{"formula": "Al4 Ir1 Rh1", "sg": "C2/m", "xc": "MACE-MPA-0 (machine-learned potential)", "unit cell volume [Å³]": 170.5, "number of formula units Z": 2}